{"formula": "ordered Ge0.625Si0.375", "sg": "#115", "case": "point defect In_{Ge} (site 3 of 3), 1 in every 20 substituted", "xc": "PET-OMAD-S (machine-learned potential)", "energy of substitution [eV]": 0.7}
{"formula": "TiRuP", "sg": "#157", "case": "point defect S_{P} (next to 6 Ru and 3 Ti), 1 in every 9 substituted", "xc": "MS0", "remark": "doubtful: it includes the strain energy of another functional's geometry", "energy of substitution [eV]": 1.3}
{"formula": "Pt2PdNi3", "sg": "#5", "case": "point defect Ga_{Ni} (site 3 of 3), 1 in every 18 substituted", "xc": "r²SCAN", "energy of substitution [eV]": -1.0}
{"formula": "ordered LaAs0.5Sb0.5", "sg": "#166", "case": "point defect P_{Sb}, 1 in every 7 substituted", "xc": "OFR2", "remark": "doubtful: it includes the strain energy of another functional's geometry", "energy of substitution [eV]": -0.4}
{"formula": "Ba3NiO4", "sg": "#167", "case": "point defect N_{O} (next to 6 Ba), 1 in every 16 substituted", "xc": "PBEsol", "energy of substitution [eV]": 5.4}
{"formula": "ScPdNi4", "sg": "#216", "case": "point defect Zr_{Sc}, 1 in every 4 substituted", "xc": "r²SCAN", "energy of substitution [eV]": -0.3}
{"formula": "In2NP", "sg": "P3m1", "case": "Si substituting for In (site 2 of 6), 1 in 18", "xc": "r²SCAN", "remark": "doubtful", "energy of substitution [eV]": -1.2}
{"formula": "SiGe", "sg": "R3", "case": "Mg substituting for Si (site 3 of 4), 1 in 24", "xc": "LDA", "remark": "doubtful: it includes the strain energy of another functional's geometry", "energy of substitution [eV]": 1.6}